{"formula": "AsC2SZr4", "sg": "P-6m2", "xc": "r2SCAN", "energy above the hull (EAH) [meV atom⁻¹]": 24, "cohesive energy per atom [eV per atom]": 6.82, "electronic DOS g(E_F) [per eV per atom]": 0.37, "unenhanced Sommerfeld coefficient γ [mJ/(mol K²)]": 6.96, "theoretical density [g/cm³]": 6.44}
{"formula": "ordered Ta1.5Nb0.5Co", "sg": "Fmm2", "xc": "r2SCAN", "energy above the hull (EAH) [meV atom⁻¹]": 1, "cohesive energy per atom [eV per atom]": 6.78, "electronic DOS g(E_F) [per eV per atom]": 0.80, "unenhanced Sommerfeld coefficient γ [mJ/(mol K²)]": 5.67, "theoretical density [g/cm³]": 13.62, "heat of formation with spin-orbit effects included [eV per atom]": -0.168}
{"formula": "CaLa5Te6", "sg": "C2/m", "xc": "r²SCAN+rVV10", "energy above the hull (EAH) [meV atom⁻¹]": 17, "cohesive energy per atom [eV per atom]": 5.04, "electronic DOS g(E_F) [per eV per atom]": 0.54, "unenhanced Sommerfeld coefficient γ [mJ/(mol K²)]": 15.4, "theoretical density [g/cm³]": 6.21, "heat of formation with spin-orbit effects included [eV per atom]": -1.832}
{"formula": "Hf4NiSi", "sg": "P4/mcc", "xc": "r²SCAN+DMFT at 600 K with a fixed double counting", "share of the density of states projected onto magnetic ions at the poorer gap edge in dynamical mean-field theory (0 if there is no gap or a wide band sets it) [%]": 0.00, "electronic heat capacity coefficient by DMFT [mJ/(mol K²)]": 12.12}
{"formula": "Sr2Ni(SeO3)2Cl2", "sg": "P21/c", "xc": "r²SCAN+U", "S_vib at 50 K [J/(mol K)]": 34, "S_vib at 100 K [J/(mol K)]": 109, "S_vib at 200 K [J/(mol K)]": 242, "S_vib at 298 K [J/(mol K)]": 342, "S_vib at 600 K [J/(mol K)]": 542, "S_vib at 1000 K [J/(mol K)]": 702}
{"formula": "Ca3Mg4Pt4", "sg": "Immm", "xc": "r2SCAN", "energy above the hull (EAH) [meV atom⁻¹]": 45, "cohesive energy per atom [eV per atom]": 4.09, "electronic DOS g(E_F) [per eV per atom]": 0.34, "unenhanced Sommerfeld coefficient γ [mJ/(mol K²)]": 8.7, "theoretical density [g/cm³]": 7.14, "heat of formation with spin-orbit effects included [eV per atom]": -0.796}
{"formula": "YNi4In8", "sg": "I4/mmm", "xc": "r2SCAN", "energy above the hull (EAH) [meV atom⁻¹]": 106, "cohesive energy per atom [eV per atom]": 3.44, "electronic DOS g(E_F) [per eV per atom]": 0.38, "unenhanced Sommerfeld coefficient γ [mJ/(mol K²)]": 11.6, "theoretical density [g/cm³]": 8.57}
{"formula": "V7Ir", "sg": "I4/mmm", "xc": "r2SCAN", "energy above the hull (EAH) [meV atom⁻¹]": 0.0, "cohesive energy per atom [eV per atom]": 5.29, "electronic DOS g(E_F) [per eV per atom]": 0.89, "unenhanced Sommerfeld coefficient γ [mJ/(mol K²)]": 16.88, "theoretical density [g/cm³]": 8.63, "heat of formation with spin-orbit effects included [eV per atom]": -0.314}